First-principles data

Task: estimate the DFT (r2SCAN) result for HfTa on top of hafnium oxide (remark: a learned potential made the glass).
Answer: Φ_m of the separated electrode 3.626 eV and unrelaxed work of separation 3.654 J m-2

Task: estimate the DFT (r2SCAN) result for In3Si on amorphous HfO2 (remark: a learned potential made the glass).
Answer: Φ_m of the separated electrode 4.047 eV and unrelaxed work of separation 0.621 J m-2

Task: estimate the DFT (r2SCAN) result for LuRu on top of zirconia (remark: a learned potential made the glass).
Answer: Φ_m of the separated electrode 3.270 eV and unrelaxed work of separation 3.935 J m-2

Q: What does DFT (r2SCAN) give for largely disordered Al3Au on top of alumina, interfacial oxygen 2 nm⁻² (remark: a learned potential made the glass)?
A: The Φ_m of the separated electrode is 4.586 eV and the unrelaxed work of separation is 2.797 J m-2.

Q: What does DFT (r2SCAN) give for largely disordered CrZr on top of zirconia, interfacial oxygen 7 nm⁻² (remark: a learned potential made the glass)?
A: The Φ_m of the separated electrode is 3.515 eV.

Q: What does DFT (r2SCAN) give for crystalline Re3Ni on amorphous Al2O3 with 2 O/nm² between them (remark: a learned potential made the glass)?
A: The Φ_m of the separated electrode is 5.273 eV and the unrelaxed work of separation is 1.824 J m-2.

Q: What does DFT (r2SCAN) give for MoSr on top of alumina (remark: a learned potential made the glass)?
A: The Φ_m of the separated electrode is 2.543 eV and the unrelaxed work of separation is 2.089 J m-2.

Task: estimate the DFT (r2SCAN) result for largely disordered Sc3W on amorphous ZrO2 (remark: a learned potential made the glass).
Answer: Φ_m of the separated electrode 3.361 eV and unrelaxed work of separation 5.412 J m-2

Task: estimate the DFT (r2SCAN) result for crystalline AlTi on top of alumina, interfacial oxygen 2 nm⁻² (remark: a learned potential made the glass).
Answer: Φ_m of the separated electrode 4.143 eV and unrelaxed work of separation 1.992 J m-2

Q: What does DFT (r2SCAN) give for crystalline IrNi on top of hafnium oxide, interfacial oxygen 2 nm⁻² (remark: a learned potential made the glass)?
A: The Φ_m of the separated electrode is 5.729 eV and the unrelaxed work of separation is 1.773 J m-2.

Task: estimate the DFT (r2SCAN) result for crystalline HfWC2 on top of zirconia, interfacial oxygen 4.5 nm⁻² (remark: a learned potential made the glass).
Answer: Φ_m of the separated electrode 5.184 eV

Q: What does DFT (r2SCAN) give for Mo3Nb on top of hafnium oxide (remark: a learned potential made the glass)?
A: The Φ_m of the separated electrode is 3.889 eV and the unrelaxed work of separation is 2.816 J m-2.

Task: estimate the DFT (r2SCAN) result for crystalline W3AlN4 on top of hafnium oxide, interfacial oxygen 2 nm⁻² (remark: a learned potential made the glass).
Answer: Φ_m of the separated electrode 5.395 eV and unrelaxed work of separation 2.554 J m-2

Q: What does DFT (r2SCAN) give for crystalline Zr3WN4 on top of hafnium silicate, interfacial oxygen 2 nm⁻² (remark: a learned potential made the glass)?
A: The Φ_m of the separated electrode is 4.329 eV and the unrelaxed work of separation is 2.964 J m-2.

Task: estimate the DFT (r2SCAN) result for crystalline tungsten mononitride on top of alumina, interfacial oxygen 2 nm⁻² (remark: a learned potential made the glass).
Answer: Φ_m of the separated electrode 5.013 eV and unrelaxed work of separation 2.892 J m-2

Task: estimate the DFT (r2SCAN) result for Pd3Ir on top of hafnium oxide (remark: a learned potential made the glass).
Answer: Φ_m of the separated electrode 4.758 eV and unrelaxed work of separation 1.362 J m-2

Task: estimate the DFT (r2SCAN) result for crystalline Pd on amorphous ZrO2 with 4.5 O/nm² between them (remark: a learned potential made the glass).
Answer: Φ_m of the separated electrode 6.256 eV and unrelaxed work of separation 1.942 J m-2

Q: What does DFT (r2SCAN) give for largely disordered NiZr on top of hafnium silicate, interfacial oxygen 2 nm⁻² (remark: a learned potential made the glass)?
A: The Φ_m of the separated electrode is 3.416 eV and the unrelaxed work of separation is 2.807 J m-2.

Q: What does DFT (r2SCAN) give for barium on top of zirconia (remark: a learned potential made the glass)?
A: The Φ_m of the separated electrode is 2.359 eV.